DFT results

At the PBEsol level, Zr6In4AlGa (I4/mmm, no. 139) shows a unit cell volume of 487.8 Å³, a number of formula units Z of 2 and a volume per atom of 20.32 Å³.
At the vdW-DF2 level, MgSb2F12 (P-1, no. 2) shows a volume of the conventional unit cell (Z = 1) of 207.1 Å³.
At the r²SCAN level, LuNpO4 (R-3m) shows a unit cell volume (hexagonal axes) of 222.5 Å³, a number of formula units Z of 3 and a volume per atom of 12.36 Å³.
At the SG4 level, PbHg2ZnTe4 (I-4) shows a unit cell volume (16 atoms) of 567.3 Å³ and a volume per atom of 35.45 Å³.
At the PBEsol level, PdPt5 (C2/m, no. 12) shows a unit cell volume (12 atoms) of 179.0 Å³.
At the PBEsol level, Zr (Fm-3m, no. 225) shows a conventional cell volume (4 atoms) of 88.96 Å³.
At the r²SCAN level, Al3Ti4Ta2NbO20 (Cm, no. 8) shows a unit cell volume (Z = 2) of 621.0 Å³ and a volume per atom of 10.35 Å³.
According to PBEsol, NaAlSe2 (I-42d) has a conventional cell volume (16 atoms) of 413.5 Å³.
According to r²SCAN, Nb5Te4 (I4/m) has a unit cell volume of 399.4 Å³, a number of atoms in the cell of 18 and a volume per atom of 22.19 Å³.
According to CAM-B3LYP, SnSi3Ge6 (Cm, no. 8) has a unit cell volume of 459.1 Å³ and a number of formula units Z of 2.
At the r²SCAN level, YFeScCrN4 (P21/m, no. 11) shows a conventional cell volume (64 atoms) of 700.2 Å³ and a volume per atom of 10.94 Å³.
According to r²SCAN+rVV10, BiInCl6 (C2, no. 5) has a cell volume V (Z = 2) of 458.9 Å³.